Cu3AuSn [P213]; r²SCAN; plasma frequency 5.22 eV; rms Fermi velocity 6.48 ×10⁵ m/s; resistivity times mean free path 13.1 ×10⁻¹⁶ Ω m²